Calculated properties

At the DFT-LDA level, ZrPtGe (space group F-43m, cubic) shows a unit cell volume of 225.7 Å³ and a number of atoms in the cell of 12.
At the PET-MAD-S 1.6 (machine-learned potential) level, MgHg3S4 (space group P-43m, cubic) shows a unit cell volume of 202.1 Å³, a number of atoms in the cell of 8 and a volume per atom of 25.27 Å³.
According to r2SCAN+rVV10, Ti3Cd2B4 (space group P-3m1, trigonal) has a unit cell volume of 108.8 Å³ and a number of atoms in the cell of 9.
According to HSE, CaTaF7 (space group P21/m) has a unit cell volume (18 atoms) of 293.4 Å³.
According to GGA-PBEsol, CaGeSi (space group Imma, orthorhombic) has a unit cell volume of 231.8 Å³ and a number of formula units Z of 4.
At the HSE level, Ag8Sn3 (space group C2/m, monoclinic) shows a unit cell volume (22 atoms) of 426.8 Å³.
At the PBE+D3(BJ) level, MoSSe (space group Cm) shows a unit cell volume of 331.7 Å³ and a number of formula units Z of 6.
According to MACE-MPA-0 (machine-learned potential), Y2CrCoO6 (space group P-6m2, hexagonal) has a unit cell volume (Z = 1) of 127.3 Å³.
According to r²SCAN, LuYO3 (space group P21/m) has a unit cell volume of 160.8 Å³ and a number of atoms in the cell of 10.
At the r2SCAN+rVV10 level, V6GaAs (space group Pm-3, cubic) shows a unit cell volume (8 atoms) of 105.2 Å³.
According to r²SCAN, LiHf2Ti (space group P4/mmm, tetragonal) has a unit cell volume (Z = 1) of 79.41 Å³.
According to GGA-PBEsol, Au5NiSb (space group P4/mmm, tetragonal) has a unit cell volume of 127.6 Å³, a number of formula units Z of 1 and a volume per atom of 18.22 Å³.
At the r²SCAN level, Li3AgCr2O8 (space group C2/m, monoclinic) shows a unit cell volume (Z = 2) of 324.0 Å³.
At the r²SCAN level, NaPd2Ge2 (space group I4/mmm, tetragonal) shows a unit cell volume of 184.7 Å³, a number of formula units Z of 2 and a volume per atom of 18.47 Å³.
At the r²SCAN level, KOsSbO6 (space group Imma, orthorhombic) shows a unit cell volume (Z = 4) of 525.6 Å³ and a volume per atom of 14.60 Å³.
According to r²SCAN, W3RuIr2 (space group P4/mmm, tetragonal) has a unit cell volume of 89.03 Å³ and a number of formula units Z of 1.
According to DFT-LDA, molybdenum has a unit cell volume of 30.00 Å³, a number of atoms in the cell of 2 and a volume per atom of 15.00 Å³.
According to GGA-PBEsol, Ti6CP5 (space group P2/m, monoclinic) has a unit cell volume of 169.8 Å³ and a number of atoms in the cell of 12.
According to r²SCAN, Ag7Cu(P2O7)4 (space group C2, monoclinic) has a unit cell volume (88 atoms) of 1091 Å³.
At the r²SCAN level, InGeGaSe3 (space group Fmm2, orthorhombic) shows a unit cell volume (24 atoms) of 555.9 Å³ and a volume per atom of 23.16 Å³.
At the r²SCAN level, Al6TeSe5 (space group C2/m, monoclinic) shows a unit cell volume of 504.9 Å³ and a number of formula units Z of 2.
At the r²SCAN level, eta-Ti4Zn2N shows a unit cell volume of 1542 Å³ and a number of atoms in the cell of 112.
At the GGA-PBEsol level, rhombohedral perovskite cesium germanium triiodide shows a unit cell volume (hexagonal axes) of 599.0 Å³, a number of formula units Z of 3 and a volume per atom of 39.93 Å³.
According to r²SCAN, hafnium titanate (space group P-4m2, tetragonal) has a unit cell volume of 62.30 Å³, a number of atoms in the cell of 6 and a volume per atom of 10.38 Å³.
According to r²SCAN, Cd2OS (space group I-42d, tetragonal) has a unit cell volume of 324.2 Å³ and a number of formula units Z of 4.
At the r2SCAN+rVV10 level, BiRuO5 (space group P-1, triclinic) shows a unit cell volume of 175.6 Å³, a number of formula units Z of 2 and a volume per atom of 12.54 Å³.
According to r²SCAN, ScGa2AlN4 (space group Pmm2, orthorhombic) has a unit cell volume of 94.76 Å³ and a number of atoms in the cell of 8.
According to r2SCAN+rVV10, Ba2SiP4 (space group I-42d) has a unit cell volume (28 atoms) of 721.3 Å³.
At the r2SCAN+rVV10 level, AuGaO2 (space group R-3m, rhombohedral) shows a unit cell volume (hexagonal axes, 12 atoms) of 142.8 Å³.
According to HSE06+D3(BJ), C16H12N8Te2 (space group P-1, triclinic) has a unit cell volume of 417.0 Å³ and a number of atoms in the cell of 38.
At the HSE12s level, NaScTe2 (space group P6_3/mmc, hexagonal) shows a unit cell volume of 234.5 Å³, a number of formula units Z of 2 and a volume per atom of 29.31 Å³.
According to PET-OMat-S (machine-learned potential), C15 LaOs2 has a unit cell volume (Z = 8) of 467.7 Å³.